Simulation summary

CdCo2O4 spinel; r²SCAN; cell volume V (56 atoms): 580.7 Å³